Calculated properties

Ta2VB6 (R-3m, No. 166) by PBEsol => volume per atom 8.7 Å³ per atom
ZrPtGe (F-43m, No. 216), -2% strain applied along the [110] axis by PBEsol on HSE06 bands+SOC => directionally averaged electron mobility at 300 K 63.97 cm2/V·s, electron mobility parallel to the applied stress at 300 K 56.55 cm2/V·s, average electron mobility perpendicular to the stress at 300 K 67.68 cm2/V·s, one-third of the trace of the hole mobility tensor at 300 K 319.4 cm2/V·s, hole mobility along the stress direction at 300 K 522.2 cm2/V·s, average hole mobility perpendicular to the stress at 300 K 218.0 cm2/V·s
InB3P4 (P-4m2, No. 115) by PET-OMat-S (machine-learned potential) (remark: without LO-TO splitting) => maximum zone-center phonon frequency (no LO-TO splitting) 736 cm-1
Fe3MoO6 (P-1, No. 2) by r2SCAN+U => largest atomic magnetic moment 3.88 Bohr magnetons, μ_0M_s 0.22 T, magnetic energy difference ΔE = E_other − E_FM (lowest-energy other order) -158 meV per magnetic atom